Computed values

CaRh4Si2 (calcium rhodium silicide) [P4_2/mnm, #136] / r2SCAN / hull distance: 92 meV atom⁻¹ / cohesive energy: 5.52 eV per atom / density of states at the Fermi level: 0.79 per eV per atom / γ_band: 13.09 mJ/(mol K²) / crystal density: 7.80 g/cm³